Calculated properties

Crystal	Space group	Functional	Remark	Result
half-Heusler IrNbGe	-	r2SCAN	signs depend on the cell's orientation	piezoelectric stress coefficient e14 -0.13 C m⁻²
monoclinic GaInZnSe2S2	C2	r2SCAN	signs depend on the cell's orientation	piezoelectric stress coefficient e14 -0.07 C m⁻²; piezoelectric stress coefficient e16 -0.17 C m⁻²; piezoelectric stress coefficient e21 -0.23 C m⁻²; piezoelectric stress coefficient e22 -0.01 C m⁻²; piezoelectric stress coefficient e23 0.17 C m⁻²; piezoelectric stress coefficient e25 -0.05 C m⁻²
Mg2Si5N8	Cc	r2SCAN	signs depend on the cell's orientation	piezoelectric stress coefficient e31 0.10 C m⁻²; piezoelectric stress coefficient e32 0.25 C m⁻²; piezoelectric stress coefficient e33 -0.26 C m⁻²; piezoelectric stress coefficient e35 0.18 C m⁻²
monoclinic TeSe2	P21	r²SCAN+rVV10 and r²SCAN	signs depend on the cell's orientation	piezoelectric stress coefficient e34 -0.12 C m⁻²; piezoelectric stress coefficient e36 0.17 C m⁻²